Computed values

formula, space group, functional, result
MoPd3Pt12, P4/mmm, r2SCAN, Mo 4d contribution to N(EF) in states per eV per Mo atom 1.38; Pd 4d contribution to N(EF) in states per eV per Pd atom 1.40; Pt 5d contribution to N(EF) in states per eV per Pt atom 1.28
NbFeB4, P6/mmm, r2SCAN, Nb 4d contribution to N(EF) in states per eV per Nb atom 0.35; Fe 3d contribution to N(EF) in states per eV per Fe atom 0.86; B 2p contribution to N(EF) in states per eV per B atom 0.10
orthorhombic SrCa₄Rh₂, Ima2, r2SCAN, Sr 4d contribution to N(EF) in states per eV per Sr atom 0.61; Ca 3d contribution to N(EF) in states per eV per Ca atom 0.36; Rh 4d contribution to N(EF) in states per eV per Rh atom 0.21
rhombohedral HfTa₂Co₉, R3̄m, r2SCAN, Hf 5d contribution to N(EF) in states per eV per Hf atom 0.69; Ta 5d contribution to N(EF) in states per eV per Ta atom 1.00; Co 3d contribution to N(EF) in states per eV per Co atom 1.10
Zr2Ni3RhSi4, P-4m2, r2SCAN, Zr 4d contribution to N(EF) in states per eV per Zr atom 0.52; Ni 3d contribution to N(EF) in states per eV per Ni atom 0.20; Rh 4d contribution to N(EF) in states per eV per Rh atom 0.29; Si 3p contribution to N(EF) in states per eV per Si atom 0.11
cubic Np₃Se₄, I4̄3d, r2SCAN, Np 6d contribution to N(EF) in states per eV per Np atom 0.35; Np 5f contribution to N(EF) in states per eV per Np atom 0.61; Se 4p contribution to N(EF) in states per eV per Se atom 0.040
triclinic TiNb₄V, P1̄, r2SCAN, Ti 3d contribution to N(EF) in states per eV per Ti atom 1.23; Nb 4d contribution to N(EF) in states per eV per Nb atom 1.10; V 3d contribution to N(EF) in states per eV per V atom 1.19
rhombohedral Ba₃Pd₇Cu₂, R3̄m, r2SCAN, Ba 5d contribution to N(EF) in states per eV per Ba atom 0.14; Pd 4d contribution to N(EF) in states per eV per Pd atom 0.11; Cu 3d contribution to N(EF) in states per eV per Cu atom 0.039